Calculated properties

r2SCAN run on intermetallic TaOs2 in Cmcm, orthorhombic finished: total magnetic moment = 0.00 μB/formula unit
r2SCAN+D4 run on KEuSiS4 in P21 finished: total magnetic moment = 6.00 μB/formula unit
r2SCAN run on K2Te in Fm-3m finished: total magnetic moment = 0.00 μB/formula unit
r2SCAN run on intermetallic KPaIr2 in Fm-3m, cubic finished: total magnetic moment = 0.00 μB/formula unit
HSE06 run on yttrium magnesium tantalum nitride (YMgTa2N5) in Cmcm, orthorhombic finished: total magnetic moment = 0.00 μB/formula unit
HSEsol run on Mg2PoTe in I-42d, tetragonal finished: total magnetic moment = 0.00 μB/formula unit
LDA run on zirconium germanide (ZrGe) in Pnma, orthorhombic finished: total magnetic moment = 0.00 μB/formula unit
PBE run on intermetallic PrRhBi in Pnma, orthorhombic (remark: 4f moments left out) finished: total magnetic moment = 0.00 μB/formula unit
r2SCAN run on CdSiO3 in R-3, rhombohedral finished: total magnetic moment = 0.00 μB/formula unit
PBE run on Na5Mn6Sb4P2 in I4/mmm finished: total magnetic moment = 0.00 μB/formula unit
r2SCAN run on intermetallic La3Pt in Pnma, orthorhombic finished: total magnetic moment = 0.00 μB/formula unit
PBEsol run on intermetallic Co5CuGa4 in P4/mmm, tetragonal (remark: other calculations of this phase find no net moment) finished: total magnetic moment = 0.65 μB/formula unit
r2SCAN run on iron ruthenium oxide (FeRuO4) in Cmmm, orthorhombic finished: total magnetic moment = 2.13 μB/formula unit
r2SCAN run on strontium iron phosphide (SrFe2P2) in I4/mmm, tetragonal finished: total magnetic moment = 0.00 μB/formula unit
PBEsol+SOC run on scheelite-type UGeO4 (remark: other calculations of this phase find no net moment) finished: total magnetic moment = 1.66 μB/formula unit
r2SCAN+U run on Ca3InV4P8O32 in Cm, monoclinic (remark: the magnetic order is undecided) finished: total magnetic moment = 5.00 μB/formula unit
r2SCAN+rVV10 run on thorium selenide (Th2Se3) in R-3m, rhombohedral finished: total magnetic moment = 0.00 μB/formula unit
HSE12s run on cobalt indium antimonide (Co6InSb) in P4/mmm, tetragonal (remark: another spin order may be lower) finished: total magnetic moment = 10.42 μB/formula unit
r2SCAN+rVV10 run on Mn2Ba3As2Te2 in Pnma, orthorhombic finished: total magnetic moment = 0.00 μB/formula unit
r2SCAN run on intermetallic RhGa8 in I4/mcm, tetragonal finished: total magnetic moment = 0.00 μB/formula unit
r2SCAN run on D019 Co3W in P63/mmc, hexagonal finished: total magnetic moment = 0.00 μB/formula unit
r2SCAN run on barium copper fluoride (BaCuF5) in C2/c, monoclinic finished: total magnetic moment = 0.00 μB/formula unit
r2SCAN run on radium cobalt chromium oxide (RaCoCrO4) in Cc, monoclinic finished: total magnetic moment = 1.00 μB/formula unit
r2SCAN+U run on strontium iron chromium oxide (Sr2Fe4Cr2O11) in C2, monoclinic finished: total magnetic moment = 0.00 μB/formula unit
r2SCAN+U+rVV10 run on Cu(IO3)2 in P21 finished: total magnetic moment = 0.00 μB/formula unit
r2SCAN+U+rVV10 run on Ni3Fe2(SeO3)6·2H2O in P-1, triclinic finished: total magnetic moment = 0.00 μB/formula unit
PBEsol run on manganese silver germanide (MnAgGe) in I4/mmm, tetragonal (remark: another spin order may be lower) finished: total magnetic moment = 3.08 μB/formula unit
PBE run on intermetallic TmMgPt2 in Fm-3m, cubic (remark: 4f moments left out) finished: total magnetic moment = 0.00 μB/formula unit
rMS-RPBEl run on SnV2S4Se2 in P3m1, trigonal (remark: another spin order may be lower) finished: total magnetic moment = 1.65 μB/formula unit
r2SCAN run on Sr12Al14O32Te in I-4 finished: total magnetic moment = 0.00 μB/formula unit
r2SCAN+rVV10 run on CuBTe2 in Pna21, orthorhombic finished: total magnetic moment = 0.00 μB/formula unit
SCAN run on FeCaOTe in P21/m, monoclinic finished: total magnetic moment = 0.00 μB/formula unit